First-principles data

When ThY3Cs3Te8 (space group #166) is calculated with r²SCAN+rVV10, the calculated direct band gap is 1.57 eV and the calculated band-gap energy (incl. SOC) is 1.29 eV.

When KNpS3 (space group Pm-3m) is calculated with r²SCAN+rVV10, the E_F-referenced center of mass of the occupied S 3p partial DOS is -2.35 eV.

We ran DFT (r2SCAN) on BiLaO3 (space group #62) and found that its α_h is 3.30, its binding energy E_pol of a hole polaron is 172 meV, its effective mass of the hole polaron is 2.6 m0 and its mean LO phonon frequency ω_LO is 50 meV.

We ran DFT (r2SCAN) on Lu3IrO (space group R-3c) and found that its electronic DOS in a window of about ±0.2 eV centered on the Fermi energy is 0.826 states/eV per atom.